RbOsTeO₆ in P312 was studied in r2SCAN meta-GGA, where its Vzz(Rb) equals -6.72 ×10²¹ V/m², its asymmetry parameter of the electric field gradient at Rb equals 0.01, its magnitude of CQ(Rb) equals 21.7 MHz, its Rb NQR frequency ν_NQR (highest line) equals 10.9 MHz, its Vzz(Te) equals 5.92 ×10²¹ V/m² and its asymmetry parameter of the electric field gradient at Te equals 0.25.